Calculated properties

We ran DFT-r2SCAN on tetragonal Mg2Pt4Cu2B (No. 139) and found that its wavelength (dip in reflectance) is 630 nm and its reflectance (dip in reflectance) is 49 %.
We ran DFT-r2SCAN on tetragonal Ba2Mg3In4Al (No. 115) and found that its wavelength (dip in reflectance) is 690 nm and its reflectance (dip in reflectance) is 49 %.
When tetragonal NbPd2Zn3 (No. 123) is calculated with DFT-r2SCAN, the wavelength (dip in reflectance) is 470 nm and the reflectance (dip in reflectance) is 47 %.
When YTa2Ga4 (I4/mmm) is calculated with DFT-r2SCAN, the wavelength (dip in reflectance) is 440 nm and the reflectance (dip in reflectance) is 46 %.
When hexagonal BaMg3Rh2 (No. 191) is calculated with DFT-r2SCAN, the wavelength (dip in reflectance) is 620 nm and the reflectance (dip in reflectance) is 42 %.
When hexagonal LaRhIn (No. 189) is calculated with DFT-r2SCAN, the wavelength (dip in reflectance) is 700 nm and the reflectance (dip in reflectance) is 45 %.
When LaBiScO2 (Cmcm) is calculated with DFT-r2SCAN, the wavelength (dip in reflectance) is 570 nm and the reflectance (dip in reflectance) is 18 %.
When tetragonal Sr2Pd3Ga4Si (No. 115) is calculated with DFT-r2SCAN, the wavelength (dip in reflectance) is 620 nm and the reflectance (dip in reflectance) is 63 %.
When hexagonal La3RhPd2Sn3 (No. 189) is calculated with DFT-r2SCAN, the wavelength (dip in reflectance) is 410 nm and the reflectance (dip in reflectance) is 44 %.
We ran DFT-r2SCAN on cubic ZrCuAgAl (No. 216) and found that its wavelength (dip in reflectance) is 400 nm and its reflectance (dip in reflectance) is 38 %.
We ran DFT-r2SCAN on tetragonal Sc5CoPd4 (No. 123) and found that its wavelength (dip in reflectance) is 420 nm and its reflectance (dip in reflectance) is 30 %.
When rhombohedral Pt3Te8 (No. 148) is calculated with r2SCAN+rVV10, the wavelength (dip in reflectance) is 520 nm and the reflectance (dip in reflectance) is 52 %.
We ran DFT-r2SCAN on Ba2BiCu2S5 (C2/m) and found that its wavelength (dip in reflectance) is 690 nm and its reflectance (dip in reflectance) is 16 %.
We ran DFT-r2SCAN on cubic Co3PtN (No. 221) and found that its wavelength (dip in reflectance) is 390 nm and its reflectance (dip in reflectance) is 42 %.
When tetragonal Sr2Ni4SbAs3 (No. 115) is calculated with DFT-r2SCAN, the wavelength (dip in reflectance) is 480 nm and the reflectance (dip in reflectance) is 26 %.
We ran DFT-r2SCAN on monoclinic CaAgSn2S4 (No. 10) and found that its wavelength (dip in reflectance) is 470 nm and its reflectance (dip in reflectance) is 27 %.
When YMg2Al (P4/mmm) is calculated with DFT-r2SCAN, the wavelength (dip in reflectance) is 400 nm and the reflectance (dip in reflectance) is 47 %.
When monoclinic La4SiPSe2 (No. 10) is calculated with r2SCAN+rVV10, the wavelength (dip in reflectance) is 600 nm and the reflectance (dip in reflectance) is 25 %.
We ran DFT-r2SCAN on orthorhombic Gd2Ir2Cu (No. 71) and found that its wavelength (dip in reflectance) is 460 nm and its reflectance (dip in reflectance) is 47 %.
We ran DFT-r2SCAN on hexagonal Ba2Au6Si3 (No. 189) and found that its wavelength (dip in reflectance) is 420 nm and its reflectance (dip in reflectance) is 35 %.
We ran DFT-r2SCAN on tetragonal Sc2CrRu5B2 (No. 127) and found that its wavelength (dip in reflectance) is 410 nm and its reflectance (dip in reflectance) is 51 %.
When Y2Ni2Pt (Immm) is calculated with DFT-r2SCAN, the wavelength (dip in reflectance) is 710 nm and the reflectance (dip in reflectance) is 52 %.
We ran DFT-r2SCAN on Sr2CaAg3 (P-3m1) and found that its wavelength (dip in reflectance) is 650 nm and its reflectance (dip in reflectance) is 39 %.
We ran DFT-r2SCAN on hexagonal YbHgSn (No. 186) and found that its wavelength (dip in reflectance) is 730 nm and its reflectance (dip in reflectance) is 47 %.